First-principles data

compound  symmetry  method  remark  total spin moment [μB per formula unit]
Zn₂Pu  Fd3̄m, No. 227  WC  other calculations of this phase find no net moment  5.39
Cs2HgPuBr6  Pmmn  r2SCAN+U  -  0.00
hexagonal FeGe  P6/mmm, No. 191  MS2  in its own antiferromagnetic order  0.00
RhMg₂Sb  F4̄3m, No. 216  DFT-r2SCAN  -  0.00
Ag₂NaF₆  C2/c, No. 15  DFT-r2SCAN  -  0.00
MnCuSrAsO₆  C2, No. 5  DFT-r2SCAN  -  0.00
pyrite CoS₂  -  DFT-r2SCAN  -  0.99
HgCuF₅  C2/m, No. 12  DFT-PBEsol  other calculations of this phase find no net moment  1.02